| Crystal | Space group | Method | Result |
|---|---|---|---|
| Cu4BrCl3 | P-43m | PET-OMAD-S (machine-learned potential) | formation energy -0.38 eV atom⁻¹ |
| SrBe(CN2)2 | I-42d | DFT (r2SCAN) | ε_∞ (r2SCAN) 3.30 |